{"formula": "GePb6C", "sg": "#6", "xc": "GGA-PBEsol", "unit-cell volume [Å³]": 220.6, "number of atoms in the cell": 8}
{"formula": "W2IrNi", "sg": "Pmm2", "xc": "DFT-LDA", "volume of the conventional unit cell [Å³]": 54.87, "number of formula units Z": 1}
{"formula": "Au5K", "sg": "#191", "xc": "r²SCAN", "volume of the conventional unit cell [Å³]": 128.3, "number of formula units Z": 1}
{"formula": "Mg4Ni3O8", "sg": "I4/mmm", "xc": "r2SCAN+U", "unit cell volume [Å³]": 288.6, "number of atoms in the cell": 30}